First-principles data

| Crystal | Space group | Method | Result |
|---|---|---|---|
| LiInTeSe | #24 | r2SCAN+rVV10 | calculated smallest direct band-gap energy Eg,dir 1.99 eV; calculated Eg^SOC 1.77 eV |
| Na2AgCuCl5 | Cmc21 | r2SCAN+U | maximum ρλ over the transport axes 320 ×10⁻¹⁶ Ω m²; spin polarization of the current -100 % |